Simulation summary

* rutile titania [P4$_2$/mnm, no. 136], +1.8% shear strain between [110] and [001]: DFT-PBEsol (remark: doubtful: two programs disagree under PBEsol) lowest zone-centre optic mode frequency (negative when imaginary) 33.88 1/cm
* Ca$_3$Cu$_2$Zn$_2$As$_4$ [P$\bar{3}$m1, no. 164], Mg$_{\mathrm{Cu}}$: DFT-HSE06 (+1/0) CTL above the VBM 0.67 eV, (+1/0) CTL below the CBM 0.00 eV
* ScAl$_3$C$_3$ [P6$_3$/mmc, no. 194], H$_{\mathrm{i}}$: DD-RSH-CAM (+1/0) CTL above the VBM 0.77 eV, (+1/0) CTL below the CBM 0.00 eV
* Mg$_2$SnSe$_4$ [P2/m, no. 10], Ag$_{\mathrm{i}}$: r²SCAN+rVV10 net spin moment change of the simulation cell after inserting one silver atom 0.00 μ_B